- Al3 C3 Ta2 Ti4 (C2/c): r2SCAN elastic constant C46 0.3 GPa
- Y3Ag4In2 (C2/m): r2SCAN electric field gradient Vzz at In 17.1 ×10²¹ V/m², η of the EFG at In 0.14, size of the In NMR quadrupolar coupling CQ 319 MHz, frequency of the uppermost In NQR line 53.1 MHz
- In3 Mg6 Sr2 (P-62m): r2SCAN reflection dip wavelength λ_dip 550 nm, dip reflectivity R_dip 55 %
- Sb2STe2 (P2/m), -1% uniaxial strain along [010]: rev-vdW-DF2 E_onset (α = 10 μm⁻¹) 0.790 eV, reflectance at 589 nm 70.44 %, refractive index at a wavelength of 589 nm 4.218, imaginary refractive index (589 nm) 5.463, refractive index at a wavelength of 193 nm 1.297, imaginary refractive index (193 nm) 1.430
- 24R-SiC (R3m): r2SCAN+SOC valence-band spin splitting 0.00 meV, spin splitting of the conduction band 0.00 meV
- Ga1 Pd1 Y1 (Pnma): r2SCAN resistivity–mean free path product along the worst axis 25.0 ×10⁻¹⁶ Ω m²
- Br1 Co1 S1 (C2/m): LDA average volume per atom 17.8 Å³/atom
- Al1 F6 Li1 V1 (P-31c): r2SCAN+U calculated min. direct gap 3.82 eV
- RbAtF (I4/mmm): r2SCAN+rVV10 shifted to the HSE06 gap RI (long-wavelength limit) 1.94, optical dielectric constant 3.76, refractive index at a wavelength of 589 nm 2.06, optical birefringence (λ → ∞) 0.553, birefringence (λ = 589 nm) 0.641, photon energy at which the direct absorption coefficient reaches 1 μm⁻¹ 2.06 eV
- Cs1 F1 Se2 U1 (P21/m): HSE06 calculated bandgap 2.50 eV
- Al1 Cl6 V1 (C2/c): r2SCAN+U+rVV10 AFM–PM transition temperature TN 1.5 K, TMF 3.3 K, Curie–Weiss temperature -3.7 K
- AlB2-type zirconium boride, dilute La_Zr: r2SCAN (remark: with a chemical potential of -3.19 eV for the replaced atom) heat of solution ΔH_sol from the pure element 1.00 eV